First-principles data

crystal, symmetry, method, result
monoclinic PbCa₂SrTe₄, "P2/m, monoclinic", r²SCAN-L, unit cell volume 273.8 Å³; number of atoms in the cell 8
orthorhombic LuGeNO₂, "Imma, orthorhombic", SevenNet-l3i5+D3(BJ) (machine-learned potential), unit cell volume 211.7 Å³; number of formula units Z 4
orthorhombic AlCuAgNi, "Pmmm, orthorhombic", OFR2, unit cell volume (Z = 1) 51.82 Å³
cubic TiSi, "Fm3̄m, cubic", GGA-PBEsol, unit cell volume 127.8 Å³; number of formula units Z 4